Simulation summary

Task: estimate the DFT-r2SCAN result for Cu2AlSe2S (Cc).
Answer: states at the Fermi level per eV per atom of its element (Cu 3d) 0.67, states at the Fermi level per eV per atom of its element (Al 3p) 0.047, states at the Fermi level per eV per atom of its element (Se 4p) 0.54 and states at the Fermi level per eV per atom of its element (S 3p) 0.59

Q: What does DFT-PBEsol give for Na-site Mn in juangodoyite Na2CuC2O6 (1 of 8 replaced)?
A: The net spin moment of the cell is 8 μB and the largest spin moment on one atom is 4.302 μB.

Task: estimate the r2SCAN+rVV10 result for Cs4Ru2OCl10 (Pbca, orthorhombic).
Answer: electrons per atom (filled shells, Cs 5p) 6.0, band centre from the valence band top (filled shells, Cs 5p) -6.84 eV, electrons per atom (filled shells, Ru 4d) 6.3, band centre from the valence band top (filled shells, Ru 4d) -2.66 eV, electrons per atom (filled shells, O 2p) 4.5 and band centre from the valence band top (filled shells, O 2p) -6.09 eV

Task: estimate the DFT-r2SCAN result for ZrTa2B6 (P6/mmm, hexagonal).
Answer: volume 9.5 Å³ per atom

Task: estimate the r2SCAN+rVV10 result for Cu2CdSiTe2Se2 (Fmm2).
Answer: field gradient Vzz (Cu) 0.62 ×10²¹ V/m², field gradient's asymmetry (Cu) 0.27, quadrupole coupling size (Cu) 3.30 MHz, highest NQR line (Cu) 1.67 MHz, field gradient Vzz (Cd) 5.37 ×10²¹ V/m² and field gradient's asymmetry (Cd) 0.55

Q: What does vdW-DF2 give for Rb2K4AsBi (Amm2, orthorhombic)?
A: The theoretical band gap is 0.00 eV.

Q: What does DFT-r2SCAN give for LaWON2 (P21/c, monoclinic)?
A: The elastic constant (C46) is -0.5 GPa.

Task: estimate the r2SCAN+U result for LaCoInO5 (Pbam).
Answer: density 6.39 g/cm³ and energy above competing phases 44 meV/atom